Calculated properties

Ti2CoAl3 (P4/mmm) was studied in HSE06, where its unit cell volume (Z = 1) equals 86.17 Å³. Within r²SCAN+rVV10, orthorhombic Ag$_2$CsI$_2$Cl (Cmcm) is found to have a unit cell volume of 864.5 Å³, a number of atoms in the cell of 24 and a volume per atom of 36.02 Å³.